Calculated properties

AgAuInBS4 in I-4 | rSCAN (remark: doubtful: it includes the strain energy of another functional's geometry) | enthalpy of formation: -0.4 eV per atom
Ti2CoAl3 in Pmm2 | r²SCAN | enthalpy of formation: -0.5 eV per atom
LaLuV2O8 in I-4m2, 1 + 1 superlattice | WC (remark: doubtful: it includes the strain energy of another functional's geometry) | enthalpy of formation: -3.2 eV per atom
rutile-type IrO2 | WC (remark: doubtful: it includes the strain energy of another functional's geometry) | enthalpy of formation: -0.9 eV per atom [measured: formation enthalpy -58 kcal/mol (298 K)]
NH4BC4N4 in I41/a | r2SCAN+rVV10 | enthalpy of formation: 0.0 eV per atom
Tl2HgSnCl4 in C2/m | r2SCAN+rVV10 | enthalpy of formation: -1.0 eV per atom
AgBiBr4 in P2/m | r2SCAN+rVV10 | enthalpy of formation: -0.7 eV per atom
AuO in P42/mmc | LDA | enthalpy of formation: -0.1 eV per atom
Ag2Be2SnS5 in P21 | r2SCAN+rVV10 | enthalpy of formation: -0.6 eV per atom
Ce2YNi2Si2 in R-3m | r²SCAN | enthalpy of formation: -0.7 eV per atom
Ba4IrCuZn2 in P-6m2 | GGA-PBEsol | enthalpy of formation: -0.2 eV per atom
AlPS4 in P222 | r2SCAN+rVV10 | enthalpy of formation: -0.7 eV per atom
AgAlSiTe4 in I-4 | r2SCAN+rVV10 | enthalpy of formation: -0.3 eV per atom
Co3V2O8 in Cmc21 | r2SCAN+U | enthalpy of formation: -1.9 eV per atom
Ca2BN2 in I4/mmm | r²SCAN | enthalpy of formation: -1.1 eV per atom
Mn3Fe2Si3 in P63/mcm | r²SCAN | enthalpy of formation: -0.4 eV per atom
Cd3Zn2S4Se in R3m | AM05 | enthalpy of formation: -0.6 eV per atom
Cu2V6O15 in P-1 | r2SCAN+U | enthalpy of formation: -2.1 eV per atom
SrRhP in P21/c | r²SCAN | enthalpy of formation: -1.1 eV per atom
C12H24CuN10O8 in P-1 | r2SCAN+rVV10 | enthalpy of formation: -0.4 eV per atom
MgAgZnGa2 in Cmcm | r²SCAN | enthalpy of formation: 0.0 eV per atom
RhSb3Se4S4 in C2/m | rev-vdW-DF2 | enthalpy of formation: -0.3 eV per atom
RbPb2Cl5 in P21/c | r2SCAN+D3 | enthalpy of formation: -1.7 eV per atom
CsMnFeO6 in P-31m | r²SCAN (remark: not the ground state) | enthalpy of formation: -1.3 eV per atom